monoclinic CsLaS2O8(1 0 0) surface [P2_1/c, No. 14] (Cs-terminated, with 2 O beneath, from the bulk band edges) was studied in HSE, where its surface ionization energy equals 6.80 eV.
Within r2SCAN+D4, a two-dimensional structure of rhombohedral MgTe [R-3m, No. 166] (thickness of 2 layers) is found to have a surface ionization energy of 6.04 eV.
tetragonal BeCu2SiTe4(0 0 1) surface [I-42m, No. 121] (terminated by a half-occupied layer of Cu, with 2 Te beneath, from the bulk band edges) was studied in r2SCAN+rVV10, where its surface ionization energy equals 4.27 eV.
orthorhombic PbC2O4·2H2O(1 0 0) surface [Pnma, No. 62] (terminated by 2 O, with PbH2 beneath, from the bulk band edges) was studied in r2SCAN+rVV10, where its surface ionization energy equals 6.25 eV.
The (001) surface of RbGd2CuS4 [Cmcm] (ending in RbCuS over S, from the bulk band edges) was studied in HSE, where its surface ionization energy equals 4.68 eV.
trigonal OsCrTlO6(11-20) surface [P312, No. 149] (7.6 Å thick film) was studied in HISS, where its surface ionization energy equals 7.34 eV.
Within r2SCAN+rVV10, monoclinic Zn2MgTe3(0 1 0) surface [Cc, No. 9] (MgZnTe2-terminated, with ZnTe beneath, from the bulk band edges) is found to have a surface ionization energy of 5.57 eV.
Within r2SCAN+rVV10, the (021) surface of CsAgBr2 [Cmcm] (ending in Cs over Br, from the bulk band edges) is found to have a surface ionization energy of 5.33 eV.
The (101) surface of Ba2Hg(BO3)2 [Pnnm] was studied in r²SCAN, where its surface ionization energy equals 4.68 eV.
rhombohedral WCa3O6(01-12) surface [R-3, No. 148] (CaO2-terminated, with Ca beneath, from the bulk band edges) was studied in HSE, where its surface ionization energy equals 5.67 eV.
Within r²SCAN, monoclinic GaMg3N3(1 0 0) surface [C2/m, No. 12] is found to have a surface ionization energy of 4.14 eV.
orthorhombic YAsS(1 0 0) surface [Pnma, No. 62] was studied in r2SCAN+rVV10, where its surface ionization energy equals 5.36 eV.
monoclinic V2Y2O7(1 1 0) surface [C2/m, No. 12] (16.0 Å thick film) was studied in r2SCAN+D3(BJ), where its surface ionization energy equals 3.28 eV.
tetragonal YSeF(1 0 1) surface [P4/nmm, No. 129] (10.1 Å thick film) was studied in DFT-LDA, where its surface ionization energy equals 4.68 eV.
Within HSE, tetragonal UNBr(0 0 1) surface [P4/nmm, No. 129] (Br-terminated, with U beneath, from the bulk band edges) is found to have a surface ionization energy of 5.56 eV.
Within HSE, the (0001) surface of WMo3Se4S4 [P3m1] (ending in S over Mo, S and S, from the bulk band edges) is found to have a surface ionization energy of 5.50 eV.